Computed values

According to r2SCAN, orthorhombic Y3Zn3Al2 (space group Cmcm, No. 63) has a formation energy relative to the convex hull of 11 meV atom⁻¹, an energy of cohesion of 3.47 eV per atom, a total density of states (TDOS) at E_F of 0.63 per eV per atom, a band-structure Sommerfeld coefficient γ_band of 11.92 mJ/(mol K²) and a ρ of 5.06 g/cm³. At the r2SCAN level, Ca2PtSn2 (space group C2/m) shows a formation energy relative to the convex hull of 8 meV atom⁻¹, an energy of cohesion of 4.17 eV per atom, a total density of states (TDOS) at E_F of 0.35 per eV per atom, a band-structure Sommerfeld coefficient γ_band of 4.05 mJ/(mol K²), a ρ of 6.66 g/cm³ and a formation energy E_f calculated with spin–orbit coupling (SOC) of -0.881 eV per atom. According to r2SCAN, Y2NiPtC (space group P4/mmm) has a formation energy relative to the convex hull of 82 meV atom⁻¹, an energy of cohesion of 5.98 eV per atom, a total density of states (TDOS) at E_F of 0.46 per eV per atom, a band-structure Sommerfeld coefficient γ_band of 5.40 mJ/(mol K²), a ρ of 8.34 g/cm³ and a formation energy E_f calculated with spin–orbit coupling (SOC) of -0.723 eV per atom. According to harmonic phonons (r2SCAN+U, with PBEsol+U's Born charges), tetragonal LiNiAsO4 (space group P4122, No. 91) has an upper limit over lower limit of the lowest-frequency gap in the r2SCAN+U phonon spectrum (set to 1 without a gap) of 1.32, a phonon zero-point energy E_ZP from r2SCAN with a Hubbard U correction of 75.6 meV atom⁻¹, a vibrational contribution to the entropy at T = 298 K from r2SCAN with a Hubbard U correction of 110.6 J/(mol K) and a C_V at 298 K (harmonic, r²SCAN+U) of 126.0 J/(mol K). At the PBEsol+DMFT level, FeV2S6 (space group C2/m) (-1% uniaxial strain along [010]) shows an electronic heat capacity coefficient of 9.216 mJ/(mol K²). At the PBEsol+DMFT level, the (100) surface of LaIrRhSb2 (space group P4/nmm) (4.6 Å film) shows an electronic heat capacity coefficient of 4.850 mJ/(mol K²). At the PBEsol+DMFT level, tetragonal NiCuIn4 (space group P4/mmm, No. 123) (in the unit cell of NiAgIn4) shows an electronic heat capacity coefficient of 5.694 mJ/(mol K²). According to r2SCAN+rVV10, amorphous Ge50S35Te15 (remark: a learned potential made the glass) has a vibrational entropy at 300 K of 4.43 k_B per atom and a zero-point energy per atom of 31.3 meV atom⁻¹.